Computed values

PET-OMat-S (machine-learned potential) predicts that Cd3Hg3S5Se (Cm, No. 8) has a unit-cell volume (Z = 2) of 652.4 Å³. DFT (r2SCAN) predicts that Ga8Ge2O15 (C2/m, No. 12) has a cell volume V of 1084 Å³ and a number of atoms in the cell of 100. DFT (r2SCAN) predicts that Ba2LaAu (P4/mmm) has a volume of the conventional unit cell (Z = 1) of 163.5 Å³. DFT (PBEsol) gives La3PdGa5 (P-62m, No. 189) a volume of the conventional unit cell (Z = 1) of 196.1 Å³ and a volume per atom of 21.78 Å³. SevenNet-l3i5 (machine-learned potential) predicts that Sc6SeS5 (C2/m, No. 12) has a unit cell volume (24 atoms) of 436.8 Å³. DFT (r2SCAN) predicts that Cs3RbMg4Bi4 (I4mm, No. 107) has a conventional cell volume of 915.4 Å³ and a number of formula units Z of 2. r2SCAN+rVV10 gives C16H22La2O14P4 (P-1, No. 2) a unit cell volume of 584.1 Å³ and a number of formula units Z of 1. MS-B86bl predicts that Ca2SnO4 (Pbam) has a unit-cell volume of 189.9 Å³, a number of atoms in the cell of 14 and a volume per atom of 13.56 Å³. r2SCAN+U gives Cs2NiO2 (I4/mmm, No. 139) a cell volume of 262.9 Å³ and a number of formula units Z of 2. hybrid DFT (HSE06) gives Ca3BN3 (P4/mmm, No. 123) a volume of the unit cell (7 atoms) of 102.6 Å³. DFT (r2SCAN) gives CrNbO4 (I4_1md, No. 109) a volume of the conventional unit cell of 260.6 Å³ and a number of atoms in the cell of 24. DFT (r2SCAN) predicts that In2B2N3As (Imm2) has a unit-cell volume (16 atoms) of 213.3 Å³. PET-OMat-S (machine-learned potential) predicts that Hf2TiVO8 (Pm, No. 6) has a unit-cell volume (12 atoms) of 225.0 Å³. DFT (r2SCAN) gives Ir3RhAl12 (Imm2, No. 44) a volume of the conventional unit cell of 487.7 Å³ and a number of atoms in the cell of 32. HSE06+D3(BJ) predicts that C5H3Cl2N (Fmm2) has a cell volume (44 atoms) of 607.7 Å³. r2SCAN+U+rVV10 predicts that C6H8FeKN3O10 (P2/c, No. 13) has a cell volume (Z = 2) of 592.2 Å³ and a volume per atom of 10.21 Å³. PET-OMat-S (machine-learned potential) predicts that Ti6GeSi2 (P-62m) has a cell volume V (Z = 1) of 144.1 Å³ and a volume per atom of 16.01 Å³. DFT (PBEsol) predicts that Eu3La3Ga2O10 (Fmm2, No. 42) has a conventional cell volume (72 atoms) of 1012 Å³. SevenNet-0 (machine-learned potential) predicts that CaZrSb2 (R-3m) has a volume of the unit cell (hexagonal axes) of 342.8 Å³ and a number of atoms in the cell of 12. rSCAN predicts that WZ InAs has a unit cell volume (4 atoms) of 113.7 Å³. GFN1-xTB (tight binding) gives GeSi4C5 (I-4, No. 82) a unit cell volume (20 atoms) of 229.2 Å³ and a volume per atom of 11.46 Å³. r2SCAN+rVV10 gives Hg3Cd7F20 (C2/m) a unit cell volume (60 atoms) of 792.6 Å³. AM05 predicts that CaCl2 (Fm-3m, No. 225) has a unit cell volume of 298.0 Å³ and a number of atoms in the cell of 12. r2SCAN+U gives Ni3Co3O8 (Pmm2, No. 25) a unit-cell volume of 142.1 Å³ and a number of atoms in the cell of 14. DFT (PBEsol) predicts that SrCaAu2 (Amm2, No. 38) has a volume of the conventional unit cell (8 atoms) of 211.8 Å³. DFT (r2SCAN) gives Lu4SiGe3O14 (R-3m, No. 166) a conventional cell volume (hexagonal axes) of 692.9 Å³, a number of atoms in the cell of 66 and a volume per atom of 10.50 Å³. GFN1-xTB (tight binding) predicts that In3AlN4 (Cm, No. 8) has a cell volume V (32 atoms) of 513.1 Å³ and a volume per atom of 16.03 Å³. PET-MAD-S 1.6 (machine-learned potential) gives InGeI2Br (Cm) a unit cell volume (20 atoms) of 740.2 Å³ and a volume per atom of 37.01 Å³. DFT (r2SCAN) predicts that TaAu2 (Immm, No. 71) has a cell volume (Z = 2) of 102.8 Å³. MACE-MPA-0 (machine-learned potential) gives HfZrTi2Se8 (Pmm2, No. 25) a volume of the unit cell of 308.1 Å³ and a number of formula units Z of 1. SevenNet-0 (machine-learned potential) predicts that Zn4GeSiO8 (I-4, No. 82) has a volume of the conventional unit cell of 342.4 Å³ and a number of atoms in the cell of 28. r2SCAN+rVV10 predicts that Au4In3Sn2Sb (P3m1, No. 156) has a cell volume of 234.5 Å³ and a number of formula units Z of 1.